Calculated properties

Formula, Symmetry, Case, Theory, Remark, Result
intermetallic CdZn4Al2, C2/m, -, HSE, doubtful: it includes the strain energy of another functional's geometry, ΔEf 0.1 eV/atom
PbHfO3–CaHfO3 heterointerface grown on KTaO3(001), -, -, a dielectric-dependent hybrid + SOC, -, valence-band offset (PbHfO3 minus CaHfO3) 1.09 eV; calculated band gap Eg of PbHfO3 3.05 eV; calculated band gap Eg of CaHfO3 6.70 eV
copper indium selenide CuIn3Se5, P1, -, r2SCAN+rVV10, -, ΔEf -0.6 eV/atom
"RbLuO2(10-14)/ZnO(10-10), coincidence cell 4", -, -, r2SCAN+rVV10, -, work per unit area to separate the interface into two free surfaces 1.14 J m⁻²; shortest interatomic distance across the interface 1.94 Å; interfacial dipole -2.33 eV
Gd3NbO7, Pnma, -, r²SCAN, -, magnetization M 0.0 μB/atom
yttrium ruthenium silicide Y2RuSi2, C2/m, -, r²SCAN, -, modulus of rigidity (G) 66.0 GPa; tensile modulus 165 GPa; Poisson's ratio 0.25; theoretical density 5.63 g cm⁻³; incompressibility K 107 GPa; A^U 0.31
MoPt2-type Ni2Cr, -, -, r2SCAN + SOC, -, orbital magnetic moment of nickel with spins along the b axis 0.010 μB; Ni orbital moment for magnetization along the a axis 0.007 μB
yttrium magnesium aluminum selenide YMgAlSe4, Imma, "Al-site Be (Be(Al)), under the most favorable growth conditions for the defect", r2SCAN+rVV10 with HSE06 band edges, -, midgap formation energy 1.15 eV